Computed values

r²SCAN+rVV10 run on SrCaMgAsP (space group Cmc21) finished: 11 component of the elastic stiffness tensor in Voigt notation = 116 GPa, 12 component of the elastic stiffness tensor in Voigt notation = 37.2 GPa, 13 component of the elastic stiffness tensor in Voigt notation = 25.7 GPa, 22 component of the elastic stiffness tensor in Voigt notation = 94.3 GPa, 23 component of the elastic stiffness tensor in Voigt notation = 29.4 GPa, 33 component of the elastic stiffness tensor in Voigt notation = 62.8 GPa
r²SCAN run on quartz-type AlAsO₄ finished: bulk modulus = 34 GPa [experimental value: bulk modulus = 36 GPa (trigonal)]
SevenNet-l3i5+D3(BJ) (machine-learned potential) run on cubic Cs2 O6 Os1 Sr1 (space group Fm-3m, no. 225) finished: lowest optical phonon frequency at Γ (imaginary shown as negative) = 78.50 cm⁻¹
PET-OMat-S (machine-learned potential) run on tetragonal Ag3 Hf1 Ti1 (space group P4mm, no. 99) finished: polycrystalline shear modulus in the Voigt-Reuss-Hill approximation = 37.30 GPa, VRH-averaged elastic modulus E = 100.9 GPa, elastic tensor component C11 = 130.6 GPa, elastic tensor component C12 = 118.2 GPa, elastic tensor component C13 = 90.13 GPa, elastic tensor component C33 = 166.6 GPa
r²SCAN run on LaRuP (space group P213) finished: C_abs/V of a small sphere in water (400–700 nm) = 16 μm²/μm³, C_abs/V of a small sphere in water (700–1350 nm) = 3.3 μm²/μm³
r²SCAN run on tetragonal Ca1 La3 Zn2 (space group P4/mmm, no. 123) finished: real part of the relative permittivity at 633 nm = -9.0, absorptive part ε2 of the complex permittivity for 633 nm light = 16
r²SCAN+rVV10 run on rhombohedral Ag2 Ba3 (space group R-3, no. 148) finished: density = 5.24 g/cm^3, energy above the lowest-energy combination of other phases = 5 meV/atom, cohesive energy (E_coh) = 2.79 eV/atom, Fermi-level density of states = 0.97 per eV per atom
r²SCAN run on monoclinic Al2 Li2 S3 Se1 (space group C2, no. 5) finished: G = 23.3 GPa, Young's modulus E = 60.0 GPa, negative ratio of transverse to axial strain = 0.29, density = 2.45 g/cm^3, B = 46.7 GPa, AU = 1.2